| Crystal | Symmetry | Functional | Result |
|---|---|---|---|
| C14H20O8 | C2 | r²SCAN+rVV10 | E<sub>hull</sub> 222 meV atom⁻¹; cohesive energy per atom 4.64 eV per atom; crystal density 1.48 g/cm^3 |
| PbCeF6 | P2/c | r2SCAN | E<sub>hull</sub> 0.0 meV atom⁻¹; cohesive energy per atom 4.99 eV per atom; crystal density 6.31 g/cm^3; formation energy with SOC -3.433 eV per atom |